We ran HSE12s on a (110) slab of La1 Sc1 Zn2 (space group P4/mmm, #123) (7.3 Å film) and found that its theoretical band gap is 0.00 eV.